DFT-r2SCAN gives ZnRuO4 in P2/c (at 300 K) a lattice thermal conductivity of 5.1 W/(m K), an isotopically pure lattice thermal conductivity of 5.2 W/(m K), a lattice thermal conductivity in 100 nm grains of 3.9 W/(m K), a lattice thermal diffusivity of 1.7 mm²/s, an isochoric heat capacity of 2.98 MJ/(m³ K) and a heat capacity weighted anharmonic linewidth percent of frequency of 2.5. r²SCAN+rVV10 predicts that GeSeS in Pmm2, no. 25 (600 K) has a lattice thermal conductivity (a) of 13 W/(m K), a lattice thermal conductivity (b) of 9.8 W/(m K) and a lattice thermal conductivity (c) of 0.51 W/(m K). DFT-r2SCAN predicts that Cr3Si-type SnMo3 (600 K) (remark: metallic, and in good metals electrons carry most of the heat; by r2SCAN, their part is 41 W/(m K) at 300 K; the lattice part leaves out scattering by electrons, so may be too high) has a lattice thermal conductivity of 11 W/(m K), an isotopically pure lattice thermal conductivity of 12 W/(m K), a lattice thermal conductivity in 100 nm grains of 8.1 W/(m K), a lattice thermal diffusivity of 4.3 mm²/s, an isochoric heat capacity of 2.47 MJ/(m³ K) and a heat capacity weighted anharmonic linewidth percent of frequency of 0.62. DFT-r2SCAN predicts that SnZn2GeN4 in I-4, no. 82 (600 K) has a lattice thermal conductivity of 20 W/(m K), an isotopically pure lattice thermal conductivity of 21 W/(m K), a lattice thermal conductivity in 100 nm grains of 9.5 W/(m K), a lattice thermal diffusivity of 6.5 mm²/s, an isochoric heat capacity of 3.06 MJ/(m³ K) and a heat capacity weighted anharmonic linewidth percent of frequency of 1.4. r²SCAN+rVV10 gives MnBi3Ag3Se8 in R-3m, no. 166 (300 K) (remark: metallic, and in good metals electrons carry most of the heat; the lattice part leaves out scattering by electrons, so may be too high) a lattice thermal conductivity of 0.87 W/(m K), an isotopically pure lattice thermal conductivity of 0.88 W/(m K), a lattice thermal conductivity in 100 nm grains of 0.80 W/(m K), a lattice thermal diffusivity of 0.54 mm²/s, an isochoric heat capacity of 1.63 MJ/(m³ K) and a heat capacity weighted anharmonic linewidth percent of frequency of 7.9. r²SCAN+U gives LiNbO3-type FeScO3 in R3c (at 600 K) a lattice thermal conductivity of 5.8 W/(m K), an isotopically pure lattice thermal conductivity of 5.8 W/(m K), a lattice thermal conductivity in 100 nm grains of 4.5 W/(m K), a lattice thermal diffusivity of 1.7 mm²/s, an isochoric heat capacity of 3.54 MJ/(m³ K) and a heat capacity weighted anharmonic linewidth percent of frequency of 4.1. DFT-r2SCAN gives MgAs2O6 in P63/mcm, no. 193 (300 K) a lattice thermal conductivity (a) of 18 W/(m K), a lattice thermal conductivity (b) of 18 W/(m K) and a lattice thermal conductivity (c) of 9.2 W/(m K). r²SCAN+rVV10 gives ordered Sr0.5Ca0.5Te in P4/mmm, no. 123 (300 K) a lattice thermal conductivity (a) of 7.7 W/(m K), a lattice thermal conductivity (b) of 7.7 W/(m K) and a lattice thermal conductivity (c) of 7.4 W/(m K). DFT-r2SCAN gives rooseveltite (BiAsO4) (300 K) a lattice thermal conductivity of 1.3 W/(m K), an isotopically pure lattice thermal conductivity of 1.3 W/(m K), a lattice thermal conductivity in 100 nm grains of 1.2 W/(m K), a lattice thermal diffusivity of 0.58 mm²/s, an isochoric heat capacity of 2.34 MJ/(m³ K) and a heat capacity weighted anharmonic linewidth percent of frequency of 4.5. r²SCAN+rVV10 predicts that ordered GeSe0.5S0.5 in Pmc21, no. 26 (600 K) has a lattice thermal conductivity of 2.3 W/(m K), an isotopically pure lattice thermal conductivity of 2.3 W/(m K), a lattice thermal conductivity in 100 nm grains of 1.9 W/(m K), a lattice thermal diffusivity of 1.3 mm²/s, an isochoric heat capacity of 1.82 MJ/(m³ K) and a heat capacity weighted anharmonic linewidth percent of frequency of 3.0. DFT-r2SCAN predicts that Ba2TmRuO6 in Fm-3m (at 600 K) has a lattice thermal conductivity of 3.6 W/(m K), an isotopically pure lattice thermal conductivity of 3.7 W/(m K), a lattice thermal conductivity in 100 nm grains of 2.9 W/(m K), a lattice thermal diffusivity of 1.3 mm²/s, an isochoric heat capacity of 2.75 MJ/(m³ K) and a heat capacity weighted anharmonic linewidth percent of frequency of 3.8. DFT-r2SCAN gives Si2BP in I-42d (at 600 K) a lattice thermal conductivity of 69 W/(m K), an isotopically pure lattice thermal conductivity of 71 W/(m K), a lattice thermal conductivity in 100 nm grains of 28 W/(m K), a lattice thermal diffusivity of 28 mm²/s, an isochoric heat capacity of 2.46 MJ/(m³ K) and a heat capacity weighted anharmonic linewidth percent of frequency of 0.52. DFT-r2SCAN gives SnZn2O4 in Cmmm, no. 65 (600 K) a lattice thermal conductivity (a) of 5.4 W/(m K), a lattice thermal conductivity (b) of 4.3 W/(m K) and a lattice thermal conductivity (c) of 7.9 W/(m K). r²SCAN+U predicts that CoMgSiO4 in Pnma, no. 62 (600 K) has a lattice thermal conductivity of 3.6 W/(m K), an isotopically pure lattice thermal conductivity of 3.7 W/(m K), a lattice thermal conductivity in 100 nm grains of 3.2 W/(m K), a lattice thermal diffusivity of 1.0 mm²/s, an isochoric heat capacity of 3.53 MJ/(m³ K) and a heat capacity weighted anharmonic linewidth percent of frequency of 3.6. DFT-r2SCAN predicts that Y3LaS6 in P21/m, no. 11 (600 K) has a lattice thermal conductivity of 1.8 W/(m K), an isotopically pure lattice thermal conductivity of 1.8 W/(m K), a lattice thermal conductivity in 100 nm grains of 1.5 W/(m K), a lattice thermal diffusivity of 1.1 mm²/s, an isochoric heat capacity of 1.68 MJ/(m³ K) and a heat capacity weighted anharmonic linewidth percent of frequency of 3.4. DFT-r2SCAN gives ZnP3 in Pmmn (at 300 K) (remark: metallic, and in good metals electrons carry most of the heat; the lattice part leaves out scattering by electrons, so may be too high) a lattice thermal conductivity (a) of 13 W/(m K), a lattice thermal conductivity (b) of 15 W/(m K) and a lattice thermal conductivity (c) of 11 W/(m K).